[PBE+D3(BJ)] brucite-type H₂ZnO₂, freestanding sheet, 4 layers thick: cleavage energy = 0.60 J/m2
[SevenNet-l3i5+D3(BJ) (machine-learned potential)] BiSbSeTe₂ (R3m), freestanding sheet, 1L nanosheet: cleavage energy = 0.42 J/m2
[PBE+D3(BJ)] TaNbS4 (P2/m), sheet, 2 layers: cleavage energy = 0.61 J/m2
[PBE+D3(BJ)] MnBi₂Se₂Te₂ (R3̄m), freestanding sheet, 1L nanosheet: cleavage energy = 0.43 J/m2
[PBE+D3(BJ)] ZrTiSe₄ (P2/m), freestanding sheet, 1L nanosheet: cleavage energy = 0.51 J/m2
[PET-MAD-S 1.6 (machine-learned potential)] TiSnSe4 (P2/m), sheet, 2 layers (remark: doubtful: it includes the strain energy of another functional's geometry): cleavage energy = 0.07 J/m2
[PET-OMAD-S+D3(BJ) (machine-learned potential)] TiSn2S6 (C2/m), sheet, 1 layer: cleavage energy = 0.57 J/m2
[r2SCAN+D3(BJ)] InS (P6₃/mmc), freestanding sheet, 1L nanosheet: cleavage energy = 0.26 J/m2